{"compound": "FePdAu", "space_group": "I4mm", "method": "r2SCAN meta-GGA", "energy above the convex hull [meV/atom]": 44, "cohesive energy (E_coh) [eV/atom]": 4.13, "DOS at E_F [per eV per atom]": 0.73, "bare linear specific-heat coefficient γ_b [mJ/(mol K²)]": 5.16, "D_calc [g/cm³]": 13.25, "E_form (SOC) [eV/atom]": -0.076}